B32 LiZn; PET-OMat-S (machine-learned potential); cell volume 233.3 Å³; number of atoms in the cell 16
Ta3C2 (R-3c); DFT (r2SCAN); cell volume (hexagonal axes, 30 atoms) 383.6 Å³; volume per atom 12.79 Å³
RhSbSe3 (Pnma); DFT (r2SCAN); cell volume (20 atoms) 462.6 Å³
Au2LaSi2 (I4/mmm); hybrid DFT (HSE06); cell volume 194.5 Å³; number of atoms in the cell 10
Cs2Hg6S7 (P42nm); optB88-vdW; cell volume 849.3 Å³; number of atoms in the cell 30
LaMg5Ga2 (Immm); DFT (PBEsol); cell volume 361.8 Å³; number of atoms in the cell 16
I4Nb (P4/mcc); DFT (PBE); cell volume 534.0 Å³; number of formula units Z 2; volume per atom 53.40 Å³
TiO (P-62m); SevenNet-l3i5 (machine-learned potential); cell volume 62.91 Å³; number of atoms in the cell 6; volume per atom 10.48 Å³
HP3-S2Si; optB88-vdW; cell volume 262.1 Å³; number of formula units Z 4
AgNO3 (R3c); r²SCAN+rVV10; cell volume (hexagonal axes) 360.0 Å³; number of formula units Z 6; volume per atom 12.00 Å³
CsRhP2S7 (C2); r²SCAN+rVV10; cell volume (Z = 2) 546.5 Å³; volume per atom 24.84 Å³
Al2BInP4 (R3m); PET-OMat-S (machine-learned potential); cell volume (hexagonal axes) 475.4 Å³; number of atoms in the cell 24
HfIrRh2 (P4/mmm); DFT (r2SCAN); cell volume 60.44 Å³; number of formula units Z 1
ordered In0.5Al0.25Ga0.25Sb0.25As0.75 (Cm); PET-OMat-S (machine-learned potential); cell volume 449.8 Å³; number of atoms in the cell 16
Ga3LaZn (I-4m2); DFT (r2SCAN); cell volume 198.1 Å³; number of formula units Z 2
NbRh11 (P-62m); DFT (PBE); cell volume (Z = 1) 172.1 Å³
ordered RuGe0.2Si0.8 (P4/mmm); DFT (PBEsol); cell volume 125.5 Å³; number of atoms in the cell 10
AlMnZr (Amm2); DFT (r2SCAN); cell volume 414.2 Å³; number of atoms in the cell 24
orthorhombic tridymite (O2Si) (C2221); PET-OMat-S (machine-learned potential); cell volume (Z = 8) 375.5 Å³
B6BaLi2S12Sr (P1); PET-OMAD-S (machine-learned potential); cell volume 464.2 Å³; number of formula units Z 1
Al2Se4Sr (Cccm); r²SCAN+rVV10; cell volume 742.8 Å³; number of formula units Z 4
Co3MnNi2 (C2/m); MACE-MPA-0 (machine-learned potential); cell volume 134.4 Å³; number of formula units Z 2
FeMn2O4 (Imm2); PBE+U; cell volume (Z = 4) 324.8 Å³; volume per atom 11.60 Å³
MoS3Se5W3 (P3m1); PET-OMAD-S+D3(BJ) (machine-learned potential); cell volume 214.7 Å³; number of formula units Z 1
CuHg2Pd4Sn (Cmmm); DFT (r2SCAN); cell volume (Z = 2) 265.1 Å³; volume per atom 16.57 Å³
Hf3TiSi2Ge2 (Fmmm); DFT (PBE); cell volume 566.9 Å³; number of formula units Z 4
Mo3NiRh2 (P-6m2); MACE-MPA-0 (machine-learned potential); cell volume (6 atoms) 85.91 Å³
S4VW (Pmma); r²SCAN+D3(BJ); cell volume 210.4 Å³; number of atoms in the cell 12; volume per atom 17.53 Å³
Zr2Ga3Al3 (P-4m2); PET-OMAD-S (machine-learned potential); cell volume 133.4 Å³; number of atoms in the cell 8
MgRhGa2 (P21/c); DFT (r2SCAN); cell volume (16 atoms) 259.4 Å³
Fe2Ni5Pt3 (P4/mmm); DFT (PBE); cell volume (Z = 1) 126.6 Å³; volume per atom 12.66 Å³
Br2Mn (P-3m1); r²SCAN+U+rVV10; cell volume (3 atoms) 80.58 Å³